## Mg$_3$MnN$_3$ (Cmcm)
r²SCAN results
CBM effective mass: 1.70 m0

## KTl2TaSe4 (I-42m), on the lattice of RbTl2TaSe4
rVV10 results
CBM effective mass: 1.00 m0